CrTa4 (R-3m) / r²SCAN+rVV10 / unit-cell volume (hexagonal axes, 15 atoms): 248.7 Å³ / volume per atom: 16.58 Å³
Ga4V2Ti (I4/mmm) / hybrid DFT (HSE06) / unit cell volume: 204.8 Å³ / number of atoms in the cell: 14 / volume per atom: 14.63 Å³
indium antimonide (InSb) (R-3m) / HISS / volume of the unit cell (hexagonal axes, Z = 3): 165.6 Å³
Rb3K2AgSb2 (R-3m) / revPBE0 / unit cell volume (hexagonal axes): 997.8 Å³ / number of atoms in the cell: 24 / volume per atom: 41.58 Å³
9R-zinc sulfide / hybrid DFT (HSE06) / volume of the unit cell (hexagonal axes, 18 atoms): 359.5 Å³ / volume per atom: 19.97 Å³
FeReTi2 (Fm-3m) / DFT (r2SCAN) / unit cell volume: 226.6 Å³ / number of formula units Z: 4
Ta4CN3 (Pmm2) / mBEEF / conventional cell volume (Z = 1): 85.68 Å³ / volume per atom: 10.71 Å³
rock-salt aluminum arsenide (Fm-3m) / DFT (r2SCAN) / conventional cell volume (8 atoms): 145.5 Å³
Ba2ThAg2Se5 (C2/m) / DFT (PBEsol) / cell volume V: 553.1 Å³ / number of formula units Z: 2
Zn2TiGe (P4/mmm) / DFT (r2SCAN) / unit cell volume (4 atoms): 58.76 Å³ / volume per atom: 14.69 Å³
lutetium bromide (LuBr3) (P63/m) / r²SCAN+D3(BJ) / unit cell volume (Z = 2): 257.3 Å³
Co4Ni (Immm) / SevenNet-0 (machine-learned potential) / unit-cell volume (Z = 2): 108.7 Å³
Sn2Hf (Cmcm) / PET-MAD-S 1.6 (machine-learned potential) / unit cell volume (12 atoms): 271.8 Å³
MoSi2-type Al2Os / SevenNet-l3i5 (machine-learned potential) / unit cell volume: 84.52 Å³ / number of atoms in the cell: 6
AlSc23Ba24O60 (Pm) / DFT (r2SCAN) / unit cell volume (Z = 1): 1679 Å³
Ag2Nb (P6/mmm) / r²SCAN-L / unit cell volume: 52.28 Å³ / number of atoms in the cell: 3
Sr2(BO3)(IO3) (Pm) / DFT (r2SCAN) / unit cell volume: 147.8 Å³ / number of atoms in the cell: 10
BaSrGa2Se5 (P-1) / DFT (r2SCAN) / cell volume V: 549.9 Å³ / number of atoms in the cell: 18 / volume per atom: 30.55 Å³
PbZnYb (P63mc) / DFT (r2SCAN) / unit-cell volume: 144.4 Å³ / number of atoms in the cell: 6 / volume per atom: 24.07 Å³
GaFeZn6O9 (P63/mmc) / r²SCAN+U / unit cell volume: 387.9 Å³ / number of formula units Z: 2
Ga3Al3Ru2Mn4 (I4/mmm) / hybrid DFT (HSE06) (remark: doubtful: it relaxed to a cell whose proportions differ from the given one's by over 8%) / cell volume (24 atoms): 351.2 Å³ / volume per atom: 14.63 Å³
magnesium hafnate (MgHfO3) (R3c) / DFT (r2SCAN) / unit cell volume (hexagonal axes): 340.7 Å³ / number of formula units Z: 6
VFeMnO4 (Imma) / DFT (r2SCAN) / volume of the conventional unit cell (Z = 4): 299.0 Å³ / volume per atom: 10.68 Å³
BeRb4As2 (R-3m) / SevenNet-l3i5 (machine-learned potential) / volume of the unit cell (hexagonal axes): 854.4 Å³ / number of formula units Z: 3 / volume per atom: 40.69 Å³